Simulation summary

| Crystal | Symmetry | Theory | Remark | Result |
|---|---|---|---|---|
| AgInGeTe4 | I-4 | r2SCAN+rVV10 and r2SCAN | signs depend on the cell's orientation | piezoelectric strain coefficient d14 4.1 pC/N; piezoelectric strain coefficient d15 5.8 pC/N; piezoelectric strain coefficient d31 4.1 pC/N; piezoelectric strain coefficient d36 1.6 pC/N |
| Cu2GaAlSe2S2 | C2 | r2SCAN | signs depend on the cell's orientation | piezoelectric strain coefficient d14 0.6 pC/N; piezoelectric strain coefficient d16 1.0 pC/N; piezoelectric strain coefficient d21 0.8 pC/N; piezoelectric strain coefficient d22 -0.3 pC/N; piezoelectric strain coefficient d23 -0.5 pC/N; piezoelectric strain coefficient d25 0.9 pC/N |
| BaB4O7 | Pmn21 | r2SCAN | signs depend on the cell's orientation | piezoelectric strain coefficient d15 -1.4 pC/N; piezoelectric strain coefficient d24 -0.8 pC/N; piezoelectric strain coefficient d31 -1.2 pC/N; piezoelectric strain coefficient d32 -2.1 pC/N; piezoelectric strain coefficient d33 1.9 pC/N |
| GaAlS3 | Cc | r2SCAN | signs depend on the cell's orientation | piezoelectric strain coefficient d11 -2.4 pC/N; piezoelectric strain coefficient d12 -1.3 pC/N; piezoelectric strain coefficient d13 1.0 pC/N; piezoelectric strain coefficient d15 -4.2 pC/N; piezoelectric strain coefficient d24 -5.1 pC/N; piezoelectric strain coefficient d26 -2.0 pC/N |
| TiAuIn | F-43m | r2SCAN | signs depend on the cell's orientation | piezoelectric strain coefficient d14 -2.0 pC/N |
| CoCuYBaO5 | P4mm | r2SCAN+U and HSE06 | signs depend on the cell's orientation | piezoelectric strain coefficient d15 2.9 pC/N; piezoelectric strain coefficient d31 -2.1 pC/N; piezoelectric strain coefficient d33 18.0 pC/N |
| Li2SiF6 | P321 | r2SCAN | signs depend on the cell's orientation | piezoelectric strain coefficient d11 1.1 pC/N; piezoelectric strain coefficient d14 3.5 pC/N |
| AlInSeS2 | Cmc21 | r2SCAN+rVV10 and r2SCAN | signs depend on the cell's orientation | piezoelectric strain coefficient d15 4.5 pC/N; piezoelectric strain coefficient d24 8.6 pC/N; piezoelectric strain coefficient d31 1.0 pC/N; piezoelectric strain coefficient d32 2.1 pC/N; piezoelectric strain coefficient d33 -2.6 pC/N |
| HgZnS2 | Pmn21 | r2SCAN | signs depend on the cell's orientation | piezoelectric strain coefficient d15 15.8 pC/N; piezoelectric strain coefficient d24 13.3 pC/N; piezoelectric strain coefficient d31 4.7 pC/N; piezoelectric strain coefficient d32 2.6 pC/N; piezoelectric strain coefficient d33 -7.0 pC/N |
| BiKP2S6 | P21 | r2SCAN | signs depend on the cell's orientation | piezoelectric strain coefficient d14 8.0 pC/N; piezoelectric strain coefficient d16 -44.0 pC/N; piezoelectric strain coefficient d21 -11.3 pC/N; piezoelectric strain coefficient d22 -77.4 pC/N; piezoelectric strain coefficient d23 35.1 pC/N; piezoelectric strain coefficient d25 -13.3 pC/N |
| In4Se3S | P63mc | r2SCAN+rVV10 and r2SCAN | signs depend on the cell's orientation | piezoelectric strain coefficient d15 -0.6 pC/N; piezoelectric strain coefficient d31 0.1 pC/N; piezoelectric strain coefficient d33 -0.4 pC/N |
| CuBSeS | Cc | r2SCAN | signs depend on the cell's orientation | piezoelectric strain coefficient d11 -0.9 pC/N; piezoelectric strain coefficient d12 -0.3 pC/N; piezoelectric strain coefficient d13 0.7 pC/N; piezoelectric strain coefficient d15 0.4 pC/N; piezoelectric strain coefficient d24 -0.4 pC/N; piezoelectric strain coefficient d26 0.9 pC/N |